First-principles data

HISS+SOC run on La₂Ir₂Ga₃ (space group C2/m) finished: cell volume = 287.7 Å³, number of formula units Z = 2